[HSE06 hybrid DFT] Al2NiCo5Nb4 (space group #38) (remark: doubtful: the cell and its end members may not have kept one structure): energy of mixing from Nb2Co3Al and Nb2Ni3Al in the P63/mmc structure = -11.38 meV/atom